DFT results

Calculations on C4H4N6S5 (No. 14) with HSE06+D3 yield a unit cell volume (76 atoms) of 959.7 Å³.

With DFT-r2SCAN, we obtain for O6PuSrY (No. 163) a unit cell volume (Z = 2) of 289.1 Å³.

Calculations on As8In7S32Sb (No. 82) with HSEsol yield a conventional cell volume of 2463 Å³ and a number of atoms in the cell of 96.

With PET-OMat-S (machine-learned potential), we obtain for AsIn4P3S8Se8 (No. 5) a unit cell volume of 1382 Å³ and a number of atoms in the cell of 48.

Calculations on Ag2Ga2STe3 (No. 5) with HSE06+D3 yield a conventional cell volume of 429.9 Å³ and a number of formula units Z of 2.

Calculations on Ag2Ca5Zn (No. 140) with DFT-r2SCAN yield a cell volume V of 945.6 Å³ and a number of atoms in the cell of 32.

With WC, we obtain for AlFeSe4Sr (No. 125) a cell volume of 358.5 Å³, a number of formula units Z of 2 and a volume per atom of 25.61 Å³.

Calculations on SeTe2Ti3 (No. 155) with DFT-r2SCAN yield a volume of the unit cell (hexagonal axes, Z = 3) of 357.4 Å³ and a volume per atom of 19.85 Å³.

With DFT-HSE06, we obtain for Cu2SnTe3 (No. 44) a unit cell volume of 348.0 Å³ and a number of atoms in the cell of 12.

With DFT-PBEsol, we obtain for O4PtZn2 (No. 65) a volume of the unit cell of 159.1 Å³, a number of formula units Z of 2 and a volume per atom of 11.37 Å³.

Calculations on Br12OsS2 (No. 12) with r2SCAN+rVV10 yield a unit cell volume (Z = 2) of 931.0 Å³.

Calculations on PbSn (I-4m2) with DFT-PBE yield a volume of the conventional unit cell (4 atoms) of 122.6 Å³.